Calculated properties

PBEsol run on AuZn5 in P-62m finished: unit cell volume (6 atoms) = 85.80 Å³
vdW-DF2 run on tetragonal BaCuSF in P4/nmm, No. 129 finished: cell volume V (Z = 2) = 167.6 Å³
MACE-MPA-0 (machine-learned potential) run on hexagonal Sc5CoSb3 (scandium cobalt antimonide) in P63/mcm, No. 193 finished: unit-cell volume (18 atoms) = 383.3 Å³, volume per atom = 21.29 Å³
r²SCAN run on hexagonal intermetallic Sc5In3 in P63/mcm, No. 193 finished: unit cell volume = 382.2 Å³, number of formula units Z = 2, volume per atom = 23.89 Å³
PBEsol run on rhombohedral Mn2V3AlS8 (manganese vanadium aluminum sulfide) in R-3m, No. 166 finished: unit cell volume (hexagonal axes, 42 atoms) = 728.3 Å³
PBE run on tetragonal Al2AsSb in P-4m2, No. 115 finished: conventional cell volume = 107.5 Å³, number of formula units Z = 1
PBEsol run on tetragonal YFe2SiGe in I4mm, No. 107 finished: volume of the unit cell (10 atoms) = 149.5 Å³
PBE+D3(BJ) run on trigonal TaNbS2Se2 in P3m1, No. 156 finished: unit-cell volume = 240.5 Å³, number of formula units Z = 2, volume per atom = 20.04 Å³